## Sc4Ru7Ge6 (space group No. 229)
r²SCAN results
isochoric heat capacity (50 K): 99 J/(mol K)
isochoric heat capacity (100 K): 258 J/(mol K)
isochoric heat capacity (200 K): 369 J/(mol K)
isochoric heat capacity (298 K): 398 J/(mol K)
isochoric heat capacity (600 K): 416 J/(mol K)
isochoric heat capacity (1000 K): 422 J/(mol K)

## CaCrF6 (space group R-3)
r²SCAN+U results
isochoric heat capacity (50 K): 36.8 J/(mol K)
isochoric heat capacity (100 K): 80.8 J/(mol K)
isochoric heat capacity (200 K): 137.6 J/(mol K)
isochoric heat capacity (298 K): 164.0 J/(mol K)
isochoric heat capacity (600 K): 188.8 J/(mol K)
isochoric heat capacity (1000 K): 195.2 J/(mol K)

## Sr2N (space group R-3m)
r²SCAN+rVV10 results
isochoric heat capacity (50 K): 22.5 J/(mol K)
isochoric heat capacity (100 K): 45.0 J/(mol K)
isochoric heat capacity (200 K): 63.0 J/(mol K)
isochoric heat capacity (298 K): 69.0 J/(mol K)
isochoric heat capacity (600 K): 73.2 J/(mol K)
isochoric heat capacity (1000 K): 74.1 J/(mol K)

## Na2ZnBr4 (space group Pnma)
r²SCAN+rVV10 results
isochoric heat capacity (50 K): 82.6 J/(mol K)
isochoric heat capacity (100 K): 133.7 J/(mol K)
isochoric heat capacity (200 K): 162.4 J/(mol K)
isochoric heat capacity (298 K): 168.7 J/(mol K)
isochoric heat capacity (600 K): 172.9 J/(mol K)
isochoric heat capacity (1000 K): 174.3 J/(mol K)